HSE gives the (Y_Zr + Sc_Hf) complex in ordered Hf0.5Zr0.5O2 (#7) (alloy in an ordered configuration) a net spin moment (charge 0) of 0 μB and a net spin moment (charge -2) of 0 μB.

HSE predicts that the Mg_Si defect in β-trisilicon tetranitride has a net spin moment (charge 0) of 2 μB, a net spin moment (charge -1) of 1 μB and a net spin moment (charge -2) of 0 μB.

HSE gives Ca on Y's site next to a vacancy of Y in cubic Y2O3 (Ia-3) (remark: Ca_Y–v_Y(-4) may not be converged) a net spin moment (charge -4) of 0 μB.

HSE predicts that the (Zr_Al + Ga_Al) complex in alpha-aluminium oxide (remark: some electrons of Ga_Al–Zr_Al(-2) may be the host's own) has a net spin moment (charge -2) of 1 μB.

HSE predicts that the (Ga_Si + Ga_Si) complex in low quartz (silicon dioxide) (remark: the host may rearrange around Ga_Si–Ga_Si(+1)) has a net spin moment (charge +1) of 1 μB.

HSE predicts that the (S_C + C_Si) complex in 4H-carborundum (remark: C_Si–S_C(+2) can rearrange into a lower defect; C_Si–S_C can rearrange into a lower defect) has a net spin moment (charge +2) of 0 μB.

HSE gives the S_O defect in β-gallia (#12) a net spin moment (charge +2) of 0 μB and a net spin moment (charge 0) of 0 μB.

HSE gives the (Sr_Hf + Si_Hf) complex in monoclinic hafnium dioxide (#14) (remark: the host may rearrange around Si_Hf–Sr_Hf(0)) a net spin moment (charge 0) of 0 μB.